Calculated properties

- HgO2 (C2/m, no. 12): rev-vdW-DF2 density 8.16 g/cm³, energy above competing phases 258 meV/atom
- KO2Sc (R-3m, no. 166): DFT-PBEsol theoretical smallest direct gap 4.073 eV